Computed values

GaPTeS₃ [P1]; r2SCAN+rVV10; elastic constant (C45) 0.6 GPa; elastic constant (C46) 4.1 GPa; elastic constant (C56) 2.8 GPa
FeAl₅ [P6̄2m], spins alternating (10-11) planes; PBEsol; density 3.725 g/cm³; mean distance to the nearest neighbour 2.638 Å
CoMnTeO₆ [P4₂nm]; r2SCAN+U (remark: may be too low, without LO-TO splitting); highest phonon frequency 755 cm-1
Ca2Au4ZnGa3 [P-4m2]; r²SCAN; plasma frequency 5.49 eV; rms Fermi velocity 7.31 ×10⁵ m/s; resistivity times mean free path 12.6 ×10⁻¹⁶ Ω m²; lowest plasma frequency 4.06 eV; highest plasma frequency 6.09 eV; resistivity times mean free path along best axis 10.1 ×10⁻¹⁶ Ω m²
Ag₂Cu₇(112̄0) slab [R3̄], 4.6 Å film; LDA (remark: doubtful); density of states within about 0.2 eV of the Fermi level 0.308 states/eV per atom
Ni₂RhPt [I4/mmm]; r²SCAN; plasma frequency 6.60 eV; rms Fermi velocity 4.21 ×10⁵ m/s; resistivity times mean free path 5.70 ×10⁻¹⁶ Ω m²; lowest plasma frequency 6.27 eV; highest plasma frequency 6.76 eV; resistivity times mean free path along best axis 5.50 ×10⁻¹⁶ Ω m²
K₂SrP₄O₁₂ [I4̄], Li at the Sr position; r2SCAN with HSE06 band edges (remark: further charges may be stable); zero phonon line (electron capture at charge 0) 5.49 eV; relaxation energy (electron capture at charge 0) 1.54 eV; mean phonon energy (electron capture at charge 0) 94 meV; lower bound on the Huang Rhys factor (electron capture at charge 0) 16.3; classical barrier to nonradiative capture (electron capture at charge 0) 2.55 eV; emission peak if radiative (electron capture at charge 0) 3.96 eV
fluorite-type PrH₂; r²SCAN; nearest neighbours (Pr–H) 2.41 Å
Zr₂CoPd [C2/m]; r²SCAN; log moment slope with log volume 3.78; hydrostatic bulk modulus 138 GPa
ZrNiBi [F4̄3m]; PBEsol + SOC; highest phonon energy 24 meV
Y2SiO4(CO3) [P-1]; r²SCAN; electronic permittivity 3.31; ionic permittivity 7.55; refractive index 1.82; birefringence 0.087; reflectance below the gap 0.084; electronic polarisability 13.0 Å³ per formula unit; vs measured: refractive index = 1.824 (iimoriite, at 589 nm, triclinic mineral)
GeSb₄Se₄ [P3̄m1], Pb at the Ge position, 1 in 4; LDA (remark: doubtful: it includes the strain energy of another functional's geometry); substitution energy -0.5 eV